Ba3ScTe5 in P6_3/mcm, no. 193, electrons as charge carriers | HSE06 + spin-orbit coupling | Seebeck coefficient at 300 K (doping 1e+18 per cm³) -1 μV/K | Seebeck coefficient at 300 K (doping 1e+19 per cm³) -1 μV/K | Seebeck coefficient at 300 K (doping 1e+20 per cm³) 3 μV/K | Seebeck coefficient at 300 K (doping 1e+21 per cm³) 7 μV/K
Sc4NiRh2Ga in R-3m | DFT (r2SCAN) | unscreened plasma energy of free electrons 4.93 eV | least unscreened plasma energy over polarisations 4.73 eV | lowest plasmon 13.40 eV | plasmonic quality −ε1/ε2 at 633 nm 0.18 | sunlight absorbed by an opaque piece 41 % | daylight through a 10 nm film 51 %
Hf2Rh2SbAs in Pm, no. 6 | DFT (r2SCAN) | electrons per atom (filled shells, Sb 5p) 3.6 | band centre from the valence band top (filled shells, Sb 5p) -3.66 eV | electrons per atom (filled shells, As 4s) 1.6 | band centre from the valence band top (filled shells, As 4s) -11.61 eV | electrons per atom (filled shells, As 4p) 3.7 | band centre from the valence band top (filled shells, As 4p) -3.73 eV
La6Ge3TeSe2 in C2/m, no. 12 | r2SCAN+rVV10 | field gradient Vzz (Te) -3.35 ×10²¹ V/m² | field gradient's asymmetry (Te) 0.45 | field gradient Vzz (Se) -1.79 ×10²¹ V/m² | field gradient's asymmetry (Se) 0.37
ε-tantalum mononitride in P-62m, no. 189, Bi-on-Ta substitution (6-fold site), 1-in-18 replacement | hybrid DFT (HSE06) | density of states within about 0.4 eV of the Fermi level 0.111 states/eV per atom
CaNb2O4 in Pbcm, no. 57, interstitial H, defect formation energy minimized over growth conditions | r2SCAN with HSE06 band edges | formation energy with Fermi level at valence band top (charge +1) 1.71 eV | formation energy with Fermi level at valence band top (charge -1) 3.05 eV
barium hypophosphite in Ccce, no. 68 | r2SCAN+rVV10 | electron effective mass 0.78 electron masses
R3m MoS2(0001) on P63mc CdS(0001)A | r2SCAN+rVV10 | work of separation 0.359 J/m² | shortest distance across 3.21 Å | interface dipole -0.242 eV
V2CSb in R-3m, no. 166 | DFT (r2SCAN) | elastic constant (C11) 260 GPa | elastic constant (C12) 113 GPa | elastic constant (C13) 77.9 GPa | elastic constant (C33) 274 GPa | elastic constant (C44) 79.7 GPa | elastic constant (C14) 4.4 GPa
TiN(110) covered by Hf(0001) | r2SCAN+rVV10 (remark: this method failed its lab check) | work of separation 4.22 J/m² | work of adhesion (at most twice the metal's surface energy) 4.22 J/m² | contact angle 19 degrees
strontium fluorosilicate in Fm-3m, no. 225 | DFT (r2SCAN) | energy above hull 42 meV/atom | cohesive energy 5.23 eV/atom | density 2.77 g/cm³
HgS0.738Te0.262 in P3221, random alloy | r2SCAN+rVV10 | mixing energy 21.7 meV/atom | interaction parameter 0.225 eV per shared site | density 8.24 g/cm³ | volume above Vegard's law 1.6 %
La4Pt3Ag in Pmm2, no. 25 | r2SCAN+rVV10 | density of states within about 0.4 eV of the Fermi level 0.769 states/eV per atom
Ra2PtH6 in Cmce, no. 64 | DFT (r2SCAN) | distance to the next valence band 0.00 eV
SrAg2InS4 in I-42m | DFT (r2SCAN) | nearest neighbours (In–S) 2.49 Å | nearest neighbours (Ag–S) 2.54 Å | nearest neighbours (Sr–S) 3.07 Å
K2Fe(PO4)2 in P-3 | r2SCAN+U | Curie Weiss temperature 149 K